{"formula": "CdZnTeSe", "sg": "R3m", "xc": "r2SCAN+rVV10", "ΔEf [eV per atom]": -0.6}
{"formula": "CuGaCr₄S₈", "sg": "F4̄3m", "xc": "r2SCAN and HSE06", "highest electromechanical coupling k² in the thickness-shear mode [%]": 0.0, "maximum effective transverse piezoelectric coefficient e31,f [C/m2]": 0.04, "energy-harvesting figure of merit FOM_max [GPa]": 0.02}
{"formula": "SiAsS", "sg": "P1̄", "case": "p-type transport", "xc": "HSE06+SOC", "(PF/τ)_max (300 K) [×10¹⁰ W/(m K² s)]": 6.1, "(PF/τ)_max (600 K) [×10¹⁰ W/(m K² s)]": 16, "(PF/τ)_max (900 K) [×10¹⁰ W/(m K² s)]": 28}
{"formula": "In(101) bonded to ZrO₂(1̄11) (baddeleyite type)", "xc": "r2SCAN+rVV10", "remark": "this method failed a lab check: a work of adhesion's change between two substrates", "W_sep [J/m^2]": 0.57, "work of adhesion (capped at twice the metal surface energy) [J/m^2]": 0.57, "contact angle θ [degrees]": 84}
{"formula": "V₂Si", "sg": "I4/mcm", "xc": "SevenNet-l3i5 (machine-learned potential)", "Voigt–Reuss–Hill shear modulus [GPa]": 78.21, "Hill-averaged Young's modulus [GPa]": 207.4, "c11 [GPa]": 272.1, "c12 [GPa]": 149.5, "c13 [GPa]": 156.7, "c33 [GPa]": 324.1}
{"formula": "YPdIn₄", "sg": "Cmcm", "xc": "r2SCAN", "dNN(Pd–In) [Å]": 2.69, "In–In nearest-neighbor distance [Å]": 3.02, "dNN(Y–In) [Å]": 3.14}
{"formula": "Cs₃ScV₂O₈", "sg": "P3̄m1", "xc": "r2SCAN", "ΔEf [eV per atom]": -2.8}
{"formula": "iridium pentafluoride", "sg": "C2/c", "xc": "r2SCAN+rVV10", "E_hull [meV atom⁻¹]": 36, "cohesive energy of the solid [eV per atom]": 3.59, "ρ_calc [g/cm3]": 6.32, "spin-orbit-corrected formation energy per atom [eV per atom]": -1.623}
{"formula": "YHfSbO₆", "sg": "P3̄1c", "case": "calculated at 300 K", "xc": "r2SCAN", "grain-interior phonon thermal conductivity parallel to a at 100 nm grain size [W m⁻¹ K⁻¹]": 5.3, "intragrain lattice thermal conductivity along b for a grain size of 100 nm [W m⁻¹ K⁻¹]": 5.3, "lattice thermal conductivity along the c axis within a single 100 nm grain [W m⁻¹ K⁻¹]": 4.3}
{"formula": "CuGa₅Te₈", "sg": "P4̄2m", "xc": "r2SCAN+rVV10", "mean phonon frequency ⟨ω⟩ for Cu atoms [cm^-1]": 128, "mean phonon frequency ⟨ω⟩ for Ga atoms [cm^-1]": 159, "mean phonon frequency ⟨ω⟩ for Te atoms [cm^-1]": 109}
{"formula": "rubidium lanthanum tungstate", "sg": "C2/m", "case": "calculated at 600 K", "xc": "r2SCAN", "grain-interior phonon thermal conductivity parallel to a at 100 nm grain size [W m⁻¹ K⁻¹]": 1.2, "intragrain lattice thermal conductivity along b for a grain size of 100 nm [W m⁻¹ K⁻¹]": 1.3, "lattice thermal conductivity along the c axis within a single 100 nm grain [W m⁻¹ K⁻¹]": 1.3}
{"formula": "hcp silver", "case": "strained +1.5% in shear between [112̄0] and [0001]", "xc": "HSE06", "calculated electronic band gap [eV]": 0.0, "experiment": "unstrained Ag (phase not stated): band gap = 0 eV (a metal, no gap)"}